{"compound": "hexagonal BiNi2Te2", "space_group": "P6_3/mmc, No. 194", "method": "r2SCAN+rVV10", "E_exf per unit area [meV Å⁻²]": 29.5, "energy of exfoliation [meV per atom]": 80, "monolayer density of states at the Fermi level [per eV per atom]": 0.50, "monolayer work function [eV]": 4.91, "geometric thickness of one layer (without vdW radii) [Å]": 5.17}
{"compound": "BeSnF4", "space_group": "P21/m", "method": "r2SCAN+rVV10", "E_exf per unit area [meV Å⁻²]": 23.4, "energy of exfoliation [meV per atom]": 64, "exfoliation energy E_exf with the layer frozen at its bulk geometry [meV Å⁻²]": 31.4}